Simulation summary

BaMnO₂ in P3₁21, transition: Néel; r2SCAN+U fit to orders, mean field; mean-field T_N from exchange constants fitted to magnetic orderings: 327 K
CoMnPN₃ in Cc, transition: Néel; r2SCAN+rVV10 fit to orders; mean-field T_N from exchange constants fitted to magnetic orderings: 1034 K; Curie–Weiss temperature ΘCW from exchange parameters fitted to magnetic orderings: -1588 K; magnon bandwidth from energy mapping: 158 meV; spin-wave velocity vsw from exchange constants fitted to different magnetic orders: 44.4 km s⁻¹
RbVF3 in P63/mmc, transition: Néel; r2SCAN+U fit to orders, mean field; mean-field T_N from exchange constants fitted to magnetic orderings: 385 K
Cs₂V₂HF₅ in Ama2, transition: Néel; r2SCAN+U fit to orders, mean field; mean-field T_N from exchange constants fitted to magnetic orderings: 453 K
Cs₂AgFeF₆ in Fm3̄m, transition: Néel; r2SCAN+U fit to orders, mean field; mean-field T_N from exchange constants fitted to magnetic orderings: 11 K
orthorhombic lanthanum ferrite in Pnma, transition: Néel; r2SCAN+U fit to orders, mean field; mean-field T_N from exchange constants fitted to magnetic orderings: 887 K
BiCoF₆ in P2/c, transition: Néel; r2SCAN+U fit to orders; mean-field T_N from exchange constants fitted to magnetic orderings: 50 K; Curie–Weiss temperature ΘCW from exchange parameters fitted to magnetic orderings: -60 K; magnon bandwidth from energy mapping: 7 meV; spin-wave velocity vsw from exchange constants fitted to different magnetic orders: 5.4 km s⁻¹
cubic perovskite TlMnCl3 in Pm-3m; r2SCAN+U+rVV10 fit to orders, mean field; mean-field T_N from exchange constants fitted to magnetic orderings: 174 K
MnTcO₃ in R3c, transition: Néel; r2SCAN+U fit to orders; mean-field T_N from exchange constants fitted to magnetic orderings: 657 K
lanthanum chromite in R3̄c, transition: Néel; r2SCAN+U fit to orders, mean field; mean-field T_N from exchange constants fitted to magnetic orderings: 262 K